First-principles data

CaRh2Sn (Fm-3m) was studied in r2SCAN, where its heat capacity Cv at 50 K equals 31.2 J/(mol K), its heat capacity Cv at 100 K equals 66.8 J/(mol K), its heat capacity Cv at 200 K equals 88.8 J/(mol K), its heat capacity Cv at 298 K equals 94.8 J/(mol K), its heat capacity Cv at 600 K equals 98.4 J/(mol K) and its heat capacity Cv at 1000 K equals 99.2 J/(mol K).
A15 V3Co was studied in r2SCAN, where its heat capacity Cv at 50 K equals 9.2 J/(mol K), its heat capacity Cv at 100 K equals 43.6 J/(mol K), its heat capacity Cv at 200 K equals 78.8 J/(mol K), its heat capacity Cv at 298 K equals 89.2 J/(mol K), its heat capacity Cv at 600 K equals 97.2 J/(mol K) and its heat capacity Cv at 1000 K equals 98.8 J/(mol K).
Li2CoCl4 (P2/m) was studied in r²SCAN+U, where its heat capacity Cv at 50 K equals 37.8 J/(mol K), its heat capacity Cv at 100 K equals 100.8 J/(mol K), its heat capacity Cv at 200 K equals 149.1 J/(mol K), its heat capacity Cv at 298 K equals 162.4 J/(mol K), its heat capacity Cv at 600 K equals 171.5 J/(mol K) and its heat capacity Cv at 1000 K equals 173.6 J/(mol K).
Within r2SCAN, orthorhombic perovskite SrTcO3 (Pnma) is found to have a heat capacity Cv at 50 K of 16.5 J/(mol K), a heat capacity Cv at 100 K of 45.5 J/(mol K), a heat capacity Cv at 200 K of 82.5 J/(mol K), a heat capacity Cv at 298 K of 99.5 J/(mol K), a heat capacity Cv at 600 K of 117.0 J/(mol K) and a heat capacity Cv at 1000 K of 121.5 J/(mol K).
ZrRuI6 (P31m) was studied in r²SCAN+rVV10, where its heat capacity Cv at 50 K equals 104.0 J/(mol K), its heat capacity Cv at 100 K equals 159.2 J/(mol K), its heat capacity Cv at 200 K equals 187.2 J/(mol K), its heat capacity Cv at 298 K equals 193.6 J/(mol K), its heat capacity Cv at 600 K equals 198.4 J/(mol K) and its heat capacity Cv at 1000 K equals 199.2 J/(mol K).
calcite-type FeBO3 was studied in r²SCAN+U, where its heat capacity Cv at 50 K equals 4.5 J/(mol K), its heat capacity Cv at 100 K equals 23.5 J/(mol K), its heat capacity Cv at 200 K equals 57.0 J/(mol K), its heat capacity Cv at 298 K equals 77.5 J/(mol K), its heat capacity Cv at 600 K equals 105.5 J/(mol K) and its heat capacity Cv at 1000 K equals 116.5 J/(mol K).
Sr2Pd2Al (Fdd2) was studied in r2SCAN, where its heat capacity Cv at 50 K equals 58.0 J/(mol K), its heat capacity Cv at 100 K equals 95.5 J/(mol K), its heat capacity Cv at 200 K equals 115.5 J/(mol K), its heat capacity Cv at 298 K equals 120.0 J/(mol K), its heat capacity Cv at 600 K equals 123.5 J/(mol K) and its heat capacity Cv at 1000 K equals 124.5 J/(mol K).
Within r2SCAN, RbC3O3 (C2/m) is found to have a heat capacity Cv at 50 K of 0.67 k_B per atom, a heat capacity Cv at 100 K of 1.03 k_B per atom, a heat capacity Cv at 200 K of 1.49 k_B per atom, a heat capacity Cv at 298 K of 1.80 k_B per atom, a heat capacity Cv at 600 K of 2.39 k_B per atom and a heat capacity Cv at 1000 K of 2.72 k_B per atom.
CaBi2HfO6 (R3) was studied in r2SCAN, where its heat capacity Cv at 50 K equals 49 J/(mol K), its heat capacity Cv at 100 K equals 103 J/(mol K), its heat capacity Cv at 200 K equals 175 J/(mol K), its heat capacity Cv at 298 K equals 208 J/(mol K), its heat capacity Cv at 600 K equals 237 J/(mol K) and its heat capacity Cv at 1000 K equals 245 J/(mol K).
Within r2SCAN, Cu2SiS3 (Fdd2) is found to have a heat capacity Cv at 50 K of 34.2 J/(mol K), a heat capacity Cv at 100 K of 72.0 J/(mol K), a heat capacity Cv at 200 K of 114.0 J/(mol K), a heat capacity Cv at 298 K of 130.2 J/(mol K), a heat capacity Cv at 600 K of 144.0 J/(mol K) and a heat capacity Cv at 1000 K of 147.6 J/(mol K).
YRhGa (Pnma) was studied in r2SCAN, where its heat capacity Cv at 50 K equals 27.3 J/(mol K), its heat capacity Cv at 100 K equals 54.9 J/(mol K), its heat capacity Cv at 200 K equals 68.7 J/(mol K), its heat capacity Cv at 298 K equals 72.0 J/(mol K), its heat capacity Cv at 600 K equals 74.1 J/(mol K) and its heat capacity Cv at 1000 K equals 74.7 J/(mol K).
Within r²SCAN+rVV10, GeI2 (P6_3mc) is found to have a heat capacity Cv at 50 K of 48.9 J/(mol K), a heat capacity Cv at 100 K of 66.0 J/(mol K), a heat capacity Cv at 200 K of 72.3 J/(mol K), a heat capacity Cv at 298 K of 73.8 J/(mol K), a heat capacity Cv at 600 K of 74.4 J/(mol K) and a heat capacity Cv at 1000 K of 74.7 J/(mol K).
Within r²SCAN+U, Mg5Ni3O8 (R-3m) is found to have a heat capacity Cv at 50 K of 13 J/(mol K), a heat capacity Cv at 100 K of 82 J/(mol K), a heat capacity Cv at 200 K of 229 J/(mol K), a heat capacity Cv at 298 K of 302 J/(mol K), a heat capacity Cv at 600 K of 371 J/(mol K) and a heat capacity Cv at 1000 K of 389 J/(mol K).
MgCN2 (P6_3/mmc) was studied in r2SCAN, where its heat capacity Cv at 50 K equals 4.0 J/(mol K), its heat capacity Cv at 100 K equals 21.2 J/(mol K), its heat capacity Cv at 200 K equals 49.6 J/(mol K), its heat capacity Cv at 298 K equals 63.6 J/(mol K), its heat capacity Cv at 600 K equals 82.0 J/(mol K) and its heat capacity Cv at 1000 K equals 90.8 J/(mol K).
Within r2SCAN, MgScGaO4 (Imma) is found to have a heat capacity Cv at 50 K of 8.4 J/(mol K), a heat capacity Cv at 100 K of 37.8 J/(mol K), a heat capacity Cv at 200 K of 96.6 J/(mol K), a heat capacity Cv at 298 K of 129.5 J/(mol K), a heat capacity Cv at 600 K of 161.0 J/(mol K) and a heat capacity Cv at 1000 K of 169.4 J/(mol K).
Within r2SCAN, TbCo2B2 (I4/mmm) is found to have a heat capacity Cv at 50 K of 16.0 J/(mol K), a heat capacity Cv at 100 K of 42.0 J/(mol K), a heat capacity Cv at 200 K of 77.5 J/(mol K), a heat capacity Cv at 298 K of 96.5 J/(mol K), a heat capacity Cv at 600 K of 116.0 J/(mol K) and a heat capacity Cv at 1000 K of 121.5 J/(mol K).